Computed values

| Crystal | Symmetry | Case | Functional | Remark | Theoretical Eg(surface) [eV] |
|---|---|---|---|---|---|
| barium samarium niobate(1 1 0) slab | Fm-3m, no. 225 | 2 O termination above Ba2SmNbO2 | DFT-r2SCAN | 4f levels left out | 2.84 |